With HSE06+SOC, we obtain for electrons in Ag2ZnSnTe2S2 (Fmm2) a Seebeck coefficient at 300 K (doping 1e+18 per cm³) of -234 μV/K, a Seebeck coefficient at 300 K (doping 1e+19 per cm³) of -83 μV/K and a Seebeck coefficient at 300 K (doping 1e+20 per cm³) of -47 μV/K.

Calculations on free holes in AgTeO3 (#11) with r2SCAN+SOC yield a Seebeck coefficient at 300 K (doping 1e+18 per cm³) of 714 μV/K, a Seebeck coefficient at 300 K (doping 1e+19 per cm³) of 516 μV/K, a Seebeck coefficient at 300 K (doping 1e+20 per cm³) of 322 μV/K and a Seebeck coefficient at 300 K (doping 1e+21 per cm³) of 150 μV/K.

With HSE06+SOC, we obtain for electrons as charge carriers in Ag2BiScS4 (#10) a Seebeck coefficient at 300 K (doping 1e+18 per cm³) of -440 μV/K, a Seebeck coefficient at 300 K (doping 1e+19 per cm³) of -251 μV/K, a Seebeck coefficient at 300 K (doping 1e+20 per cm³) of -117 μV/K and a Seebeck coefficient at 300 K (doping 1e+21 per cm³) of -55 μV/K.

Calculations on free holes in SrLaMgNbO6 (#82) with HSE06+SOC yield a Seebeck coefficient at 300 K (doping 1e+18 per cm³) of 721 μV/K, a Seebeck coefficient at 300 K (doping 1e+19 per cm³) of 523 μV/K, a Seebeck coefficient at 300 K (doping 1e+20 per cm³) of 329 μV/K and a Seebeck coefficient at 300 K (doping 1e+21 per cm³) of 156 μV/K.

Calculations on free holes in C6H6AgBF4N4 (#7) with HSE06+SOC yield a Seebeck coefficient at 300 K (doping 1e+18 per cm³) of 616 μV/K, a Seebeck coefficient at 300 K (doping 1e+19 per cm³) of 418 μV/K, a Seebeck coefficient at 300 K (doping 1e+20 per cm³) of 220 μV/K and a Seebeck coefficient at 300 K (doping 1e+21 per cm³) of 46 μV/K.

Calculations on electrons as charge carriers in α-UOF4 with HSE06+SOC (remark: The electrons are so heavy that they may hop rather than move in bands, which the calculation assumes) yield a Seebeck coefficient at 300 K (doping 1e+18 per cm³) of -793 μV/K, a Seebeck coefficient at 300 K (doping 1e+19 per cm³) of -595 μV/K, a Seebeck coefficient at 300 K (doping 1e+20 per cm³) of -397 μV/K and a Seebeck coefficient at 300 K (doping 1e+21 per cm³) of -201 μV/K.

With HSE06+SOC, we obtain for electrons in Na3BiO3 (I-43m) (remark: The electrons are so heavy that they may hop rather than move in bands, which the calculation assumes) a Seebeck coefficient at 300 K (doping 1e+18 per cm³) of -723 μV/K, a Seebeck coefficient at 300 K (doping 1e+19 per cm³) of -524 μV/K, a Seebeck coefficient at 300 K (doping 1e+20 per cm³) of -326 μV/K and a Seebeck coefficient at 300 K (doping 1e+21 per cm³) of -120 μV/K.

Calculations on electrons in BaIn (Cmcm) with r2SCAN+SOC (remark: The undoped crystal's own electrons and holes change the coefficient by 10 μV/K or more up to 10²¹ per cm³ at 300 K, up to 10²¹ at 600 K and up to 10²¹ at 900 K, and the second set's often at heavier doping and lower temperature too. Those values, of which some even have their sign reversed, hang on the overlap, and on giving electrons and holes the same relaxation time. r2SCAN can close a real gap. HSE06 gives these bands no gap) yield a Seebeck coefficient at 300 K (doping 1e+18 per cm³) of 6 μV/K, a Seebeck coefficient at 300 K (doping 1e+19 per cm³) of 6 μV/K, a Seebeck coefficient at 300 K (doping 1e+20 per cm³) of 5 μV/K and a Seebeck coefficient at 300 K (doping 1e+21 per cm³) of -18 μV/K.

With r2SCAN+SOC, we obtain for electrons as charge carriers in SrCaAgBi (#216) (remark: The undoped crystal's own electrons and holes change the coefficient by 10 μV/K or more up to 10¹⁹ per cm³ at 300 K, up to 10²⁰ at 600 K and up to 10²⁰ at 900 K, and the second set's often at heavier doping and lower temperature too. Those values hang on the gap, and on giving electrons and holes the same relaxation time. r2SCAN usually makes a gap too narrow. HSE06 gives these bands a gap of 0.05 eV) a Seebeck coefficient at 300 K (doping 1e+18 per cm³) of -74 μV/K, a Seebeck coefficient at 300 K (doping 1e+19 per cm³) of -160 μV/K, a Seebeck coefficient at 300 K (doping 1e+20 per cm³) of -166 μV/K and a Seebeck coefficient at 300 K (doping 1e+21 per cm³) of -59 μV/K.

With r2SCAN+SOC, we obtain for free holes in LiGe (#88) (remark: The undoped crystal's own electrons and holes change the coefficient by 10 μV/K or more up to 10²⁰ per cm³ at 300 K, up to 10²⁰ at 600 K and up to 10²⁰ at 900 K, and the second set's often at heavier doping and lower temperature too. Those values, of which some even have their sign reversed, hang on the overlap, and on giving electrons and holes the same relaxation time. r2SCAN can close a real gap. HSE06 gives these bands no gap) a Seebeck coefficient at 300 K (doping 1e+18 per cm³) of -3 μV/K, a Seebeck coefficient at 300 K (doping 1e+19 per cm³) of -2 μV/K, a Seebeck coefficient at 300 K (doping 1e+20 per cm³) of 7 μV/K and a Seebeck coefficient at 300 K (doping 1e+21 per cm³) of 24 μV/K.

Calculations on free holes in SrBiO3 (#14) with HSE06+SOC yield a Seebeck coefficient at 300 K (doping 1e+18 per cm³) of 630 μV/K, a Seebeck coefficient at 300 K (doping 1e+19 per cm³) of 432 μV/K, a Seebeck coefficient at 300 K (doping 1e+20 per cm³) of 236 μV/K and a Seebeck coefficient at 300 K (doping 1e+21 per cm³) of 75 μV/K.

With r2SCAN+SOC, we obtain for free holes in Ba2Bi2O5 (#14) a Seebeck coefficient at 300 K (doping 1e+18 per cm³) of 580 μV/K, a Seebeck coefficient at 300 K (doping 1e+19 per cm³) of 384 μV/K, a Seebeck coefficient at 300 K (doping 1e+20 per cm³) of 205 μV/K and a Seebeck coefficient at 300 K (doping 1e+21 per cm³) of 88 μV/K.

With HSE06+SOC, we obtain for electrons as charge carriers in α-KB3H8 a Seebeck coefficient at 300 K (doping 1e+18 per cm³) of -636 μV/K, a Seebeck coefficient at 300 K (doping 1e+19 per cm³) of -438 μV/K, a Seebeck coefficient at 300 K (doping 1e+20 per cm³) of -246 μV/K and a Seebeck coefficient at 300 K (doping 1e+21 per cm³) of -93 μV/K.

Calculations on electrons as charge carriers in CaCl2·2H2O (#60) with r2SCAN+SOC yield a Seebeck coefficient at 300 K (doping 1e+18 per cm³) of -396 μV/K, a Seebeck coefficient at 300 K (doping 1e+19 per cm³) of -206 μV/K and a Seebeck coefficient at 300 K (doping 1e+20 per cm³) of -64 μV/K.

With r2SCAN+SOC, we obtain for electrons as charge carriers in Cs2Pd3S4 (#69) a Seebeck coefficient at 300 K (doping 1e+18 per cm³) of -676 μV/K, a Seebeck coefficient at 300 K (doping 1e+19 per cm³) of -479 μV/K, a Seebeck coefficient at 300 K (doping 1e+20 per cm³) of -285 μV/K and a Seebeck coefficient at 300 K (doping 1e+21 per cm³) of -106 μV/K.

Calculations on electrons in Ag2HgSiSe4 (I-42m) with HSE06+SOC yield a Seebeck coefficient at 300 K (doping 1e+18 per cm³) of -226 μV/K, a Seebeck coefficient at 300 K (doping 1e+19 per cm³) of -80 μV/K and a Seebeck coefficient at 300 K (doping 1e+20 per cm³) of -24 μV/K.